Calculated properties

DFT-HSE06 gives NiCd2Zn3O6 in R3, no. 146 a unit cell volume (hexagonal axes) of 476.3 Å³ and a number of atoms in the cell of 36. DFT-r2SCAN gives Ag16Mg7InO32 in I-4, no. 82 a unit cell volume of 1289 Å³, a number of formula units Z of 2 and a volume per atom of 11.51 Å³. DFT-PBEsol predicts that Li3NbO4 in C2/m, no. 12 has a unit cell volume of 147.3 Å³, a number of formula units Z of 2 and a volume per atom of 9.206 Å³. DFT-r2SCAN predicts that PbBiF5 in Pm has a unit cell volume of 112.3 Å³ and a number of atoms in the cell of 7. DFT-r2SCAN predicts that ScWO4 in Cmmm, no. 65 has a unit cell volume (Z = 2) of 139.0 Å³ and a volume per atom of 11.58 Å³. DFT-r2SCAN gives Zr7Ta9C16 in P-1, no. 2 a unit cell volume of 379.8 Å³ and a number of atoms in the cell of 32. r2SCAN+D3(BJ)-ATM gives Ca6Sc2O in Fm-3m a unit cell volume (Z = 4) of 1104 Å³. PBEsol+U gives Cu2SnS2Se in Cmc21 a unit cell volume (24 atoms) of 493.4 Å³ and a volume per atom of 20.56 Å³. DFT-r2SCAN predicts that LuNi2Si2 in I4/mmm has a unit cell volume (10 atoms) of 142.5 Å³. DFT (LDA) predicts that Y4SnPTe2 in P2/m, no. 10 has a unit cell volume (Z = 1) of 208.8 Å³ and a volume per atom of 26.10 Å³. vdW-DF-cx predicts that Sr4ZnCdBi4 in Cm, no. 8 has a unit cell volume of 668.9 Å³ and a number of formula units Z of 2. DFT-r2SCAN predicts that Tb2O3 in P-3m1, no. 164 has a unit cell volume of 68.65 Å³, a number of formula units Z of 1 and a volume per atom of 13.73 Å³. MACE-MPA-0 (machine-learned potential) gives Zn2AsBr in R-3m a unit cell volume (hexagonal axes) of 253.2 Å³ and a number of atoms in the cell of 12. DFT (LDA) gives V3Sb7 in Im-3m a unit cell volume (Z = 4) of 831.6 Å³ and a volume per atom of 20.79 Å³. TM predicts that TlPtSbO6 in P312 has a unit cell volume (9 atoms) of 113.8 Å³. MACE-MPA-0 (machine-learned potential) gives Zr2Co2GeSb in I-42d, no. 122 a unit cell volume (Z = 4) of 429.9 Å³. PET-OMAD-S (machine-learned potential) predicts that Ti5ZnGa2 in I4/mmm has a unit cell volume (16 atoms) of 245.3 Å³. MS2 predicts that SrPd2Ga2 in I4/mmm, no. 139 has a unit cell volume (10 atoms) of 199.8 Å³. DFT-HSE06 gives BaMgAu2Sn in I-4m2, no. 119 a unit cell volume (10 atoms) of 257.4 Å³. DFT-PBE gives LuB in Cmcm, no. 63 a unit cell volume of 132.8 Å³ and a number of atoms in the cell of 8. DFT-PBE predicts that In2Al3AsSb4 in R3m, no. 160 has a unit cell volume (hexagonal axes) of 937.7 Å³ and a number of atoms in the cell of 30. DFT (LDA) predicts that B2 CoTi in Pm-3m, no. 221 (remark: doubtful) has a unit cell volume (2 atoms) of 24.40 Å³. DFT-PBEsol predicts that Hf2ZrTi3Nb3Ga3 in Cmm2 has a unit cell volume of 418.5 Å³, a number of formula units Z of 2 and a volume per atom of 17.44 Å³. LAK gives Pd3AuInSn in P3m1, no. 156 a unit cell volume (6 atoms) of 110.9 Å³.